Simulation summary

[DFT-r2SCAN] diamond-cubic Si (#227), V_Si-mediated O_Si diffusion, neutral charge state, unpaired electrons: 2 (remark: If the spin changes on the way, to 0 unpaired electrons, the barrier in r2SCAN could be as low as 1.97 eV; If the spin changes on the way, to 0 unpaired electrons, the barrier in HSE06 could be as low as 2.16 eV; In r2SCAN, in the smaller cell, this record's own spin lies at only 1.89 eV at the highest saddle of the path with 0 unpaired electrons): 3D migration barrier = 2.25 eV, highest saddle-point energy for solute jumps = 1.81 eV
[r²SCAN with spin–orbit coupling] orthorhombic Hf2Fe2In (#65): orbital moment μL of Fe for spins parallel to the c axis = 0.052 μ_B, mL(Fe) with spins along the a direction = 0.056 μ_B
[DFT-r2SCAN] tetragonal Mn3FeAl4 (#123): net magnetization = 0.07 μB/atom
[DFT-r2SCAN] trigonal CrMnGaC (#164): DOS(EF) = 0.39 per eV per atom